C5FeSe5 (space group C2/c, No. 15) by r²SCAN+rVV10 -> mean atomic volume 24.6 Å³ per atom